Simulation summary

ZrHfMg in No. 129 by r²SCAN -> energy above hull (E_hull) 22 meV per atom, cohesive energy per atom 4.59 eV atom⁻¹, D(EF) 0.89 per eV per atom, unrenormalised electronic heat capacity coefficient 6.30 mJ/(mol K²), mass density 7.20 g/cm^3, spin-orbit-corrected formation energy per atom 0.000 eV atom⁻¹
Zn2Au4AgMg in No. 166 by r²SCAN -> energy above hull (E_hull) 28 meV per atom, cohesive energy per atom 2.93 eV atom⁻¹, D(EF) 0.25 per eV per atom, unrenormalised electronic heat capacity coefficient 4.72 mJ/(mol K²), mass density 13.2 g/cm^3, spin-orbit-corrected formation energy per atom -0.275 eV atom⁻¹
Al3GaP3As in No. 25 by PET-OMAD-S (machine-learned potential) -> frequency of the lowest Γ-point optical mode (negative values denote imaginary frequencies) 79.72 cm^-1, average linear thermal expansion coefficient at 300 K 3.361 ppm/K, overall Grueneisen parameter (T = 300 K) 0.463, Cp at 300 K 171.44 J/(mol K), entropy at 298.15 K 197.68 J/(mol K)
CaIr2O5 in Pnnm by PET-OMat, harmonic, at constant volume, on a structure that the potential relaxed and DFT didn't -> lattice specific heat Cv at 298 K (harmonic phonons, ML potential) 148.8 J/(mol K)